DFT results

C2H14CuF8N2O4V2 (P-1)
functional: r2SCAN+U+rVV10
mean force-constant self-term for N: 1001 N/m
mean force-constant self-term for H: 250 N/m
mean force-constant self-term for Cu: 236 N/m
mean force-constant self-term for V: 569 N/m
mean force-constant self-term for C: 856 N/m
mean force-constant self-term for O: 426 N/m

CuAu-I AlGaAs2
functional: r2SCAN meta-GGA
mean force-constant self-term for Ga: 149 N/m
mean force-constant self-term for Al: 164 N/m
mean force-constant self-term for As: 179 N/m

In2BiS4 (P4/nnc)
functional: r2SCAN+rVV10
mean force-constant self-term for Bi: 93 N/m
mean force-constant self-term for In: 162 N/m
mean force-constant self-term for S: 116 N/m

Cu6GeNbS8 (P63mc)
functional: r2SCAN meta-GGA
mean force-constant self-term for Cu: 79 N/m
mean force-constant self-term for Ge: 198 N/m
mean force-constant self-term for Nb: 409 N/m
mean force-constant self-term for S: 153 N/m

hexagonal iron germanide
functional: r2SCAN meta-GGA
mean force-constant self-term for Fe: 169 N/m
mean force-constant self-term for Ge: 126 N/m

DySCl (P21/c)
functional: r2SCAN meta-GGA
mean force-constant self-term for Dy: 141 N/m
mean force-constant self-term for S: 124 N/m
mean force-constant self-term for Cl: 64 N/m

olivine-type HoNaGeO4
functional: r2SCAN meta-GGA
mean force-constant self-term for Na: 62 N/m
mean force-constant self-term for Ho: 248 N/m
mean force-constant self-term for Ge: 594 N/m
mean force-constant self-term for O: 232 N/m

ZnBa2As2 (Cmc21)
functional: r2SCAN+rVV10
mean force-constant self-term for Ba: 67 N/m
mean force-constant self-term for Zn: 75 N/m
mean force-constant self-term for As: 85 N/m

Y4N2Te2S (C2/m)
functional: r2SCAN meta-GGA
mean force-constant self-term for Y: 167 N/m
mean force-constant self-term for N: 188 N/m
mean force-constant self-term for Te: 88 N/m
mean force-constant self-term for S: 100 N/m

Mn2Ga2Se5 (P-3m1)
functional: r2SCAN+rVV10
mean force-constant self-term for Mn: 70 N/m
mean force-constant self-term for Ga: 150 N/m
mean force-constant self-term for Se: 113 N/m

BiCuYb (P63mc)
functional: r2SCAN meta-GGA
mean force-constant self-term for Yb: 72 N/m
mean force-constant self-term for Cu: 50 N/m
mean force-constant self-term for Bi: 106 N/m

MgSeO3·6H2O (R3)
functional: r2SCAN+rVV10
mean force-constant self-term for Mg: 179 N/m
mean force-constant self-term for H: 241 N/m
mean force-constant self-term for Se: 562 N/m
mean force-constant self-term for O: 432 N/m